Computed values

1. Sn3TiSSe7 (space group #156), under 1 GPa pressure: HSE06+D3(BJ) calculated band gap 0.5 eV
2. ZnHgMg2Te4 (space group #6), Bi_Te (next to 1 Hg, 1 Mg and 2 Zn), 1 in every 16 substituted: DFT-HSE06 calculated widest gap near the Fermi level 0.975 eV, calculated gap between filled and empty levels 0.000 eV
3. Pt2Ru (space group #164): DFT-PBEsol lowest optical phonon at the zone centre (negative if imaginary) 78.76 cm⁻¹, resistivity from phonons at 300 K (in the basal plane) 9.585 μΩ cm, resistivity from phonons at 300 K (along c) 13.01 μΩ cm, electron-phonon coupling constant λ 0.524, electrons' mean free path at 300 K 5.547 nm
4. Ho2CF2 (space group #164): rev-vdW-DF2 energy of formation -2.6 eV per atom
5. pyrite-type lithium superoxide, (001) slab, thickness t = 7.2 Å: rev-vdW-DF2 work function 5.7 eV
6. Ru2PtTi (space group #123): SOGGA (remark: without LO-TO splitting) top optical phonon 235 cm⁻¹
7. Sr2TeSeV4O16 (space group #12), ε_[100] = +1%, uniaxial: DFT-r2SCAN lattice constant a 16.98 Å, lattice constant b 5.707 Å, lattice constant c 8.640 Å, density 3.821 g/cm³, mean distance to the nearest neighbour 1.805 Å, shortest distance from O to its first shell of neighbours 1.646 Å
8. MnYBa2Te5 (space group #36): r2SCAN+rVV10 site moments (Mn) 4.08 μB